Calculated properties

Calculations on N$_{i}$ in c-trizirconium tetranitride (space group I$\bar{4}$3d) with r2SCAN with HSE06 band edges (remark: further charges may be stable) yield a (0/+1) charge transition level above the VBM of 0.58 eV, a (0/+1) charge transition level below the CBM of 0.98 eV, a (−1/0) charge transition level above the VBM of 0.66 eV and a (−1/0) charge transition level below the CBM of 0.91 eV. Calculations on Tl$_{Zr}$ in a-ZrO$_{2}$ (avg. over sites) with r2SCAN (remark: the same calculation in HSE06 failed its lab check; a learned potential made the glass) yield a (−1/0) charge transition level above the VBM of 0.46 eV, a (−2/−1) charge transition level above the VBM of 2.83 eV, a (−3/−2) charge transition level above the VBM of 1.98 eV and a (−3/−1) charge transition level above the VBM of 2.40 eV. Calculations on the Nb$_{Hf}$–S$_{O}$ complex in m-hafnium dioxide with HSE06 (remark: some electrons of Nb_Hf–S_O(-2) may be the host's own; a level of Nb_Hf–S_O may be missing) yield a (−2/−1) charge transition level above the VBM of 5.52 eV and a (−2/−1) charge transition level below the CBM of 0.16 eV. With r2SCAN with HSE06 band edges, we obtain for v$_{Cu}$ in lanthanum copper oxysulfide (LaCuOS) (space group P4/nmm) a (−1/0) charge transition level above the VBM of 0.04 eV and a (−1/0) charge transition level below the CBM of 2.85 eV.